Computed values

According to DFT (LDA), SrHgAsBr (Pmm2) (remark: doubtful: it relaxed to a cell whose proportions differ from the given one's by over 8%) has a unit-cell volume (4 atoms) of 103.0 Å³.
According to DFT-PBEsol, the manganese tin fluoride MnSn₂F₆ (P2₁/c) has a unit cell volume (18 atoms) of 324.2 Å³.
According to WC, Hf2TiN3 (P-3m1) has a unit-cell volume of 64.81 Å³ and a number of formula units Z of 1.
According to DFT (r2SCAN), Sr₈Mn₄SnGe₇O₄S₂₄ (Cm) has a volume of the conventional unit cell of 2287 Å³ and a number of formula units Z of 2.
At the DFT (r2SCAN) level, the rubidium sodium platinum carbide RbNa₃Pt₂C₄ (P2₁/m) shows a unit-cell volume of 399.8 Å³ and a number of formula units Z of 2.
At the PBEsol+D3 level, LiGaS2 (R3m) shows a unit-cell volume (hexagonal axes) of 208.0 Å³ and a number of atoms in the cell of 12.
At the PET-OMat-S (machine-learned potential) level, MnNiIrPt (Pmmm) shows a unit cell volume of 53.74 Å³, a number of atoms in the cell of 4 and a volume per atom of 13.44 Å³.
According to PET-MAD-S 1.6 (machine-learned potential), K₂AuBr₃Cl (Amm2) has a cell volume V (14 atoms) of 459.4 Å³.
At the r²SCAN+rVV10 level, ordered Ba₀.₅Sr₁.₅Ni (C2/m) shows a unit cell volume (24 atoms) of 916.8 Å³.
According to DFT (r2SCAN), the rubidium barium antimonide RbBaSb (P4/nmm) has a unit-cell volume of 309.2 Å³ and a number of formula units Z of 2.
According to MACE-MPA-0 (machine-learned potential), the magnesium zinc oxide Mg₅ZnO₆ (C2/m) has a unit cell volume of 233.4 Å³ and a number of formula units Z of 2.
At the r²SCAN+D3 level, rock-salt SrO (Fm-3m) shows a cell volume V (Z = 4) of 135.8 Å³.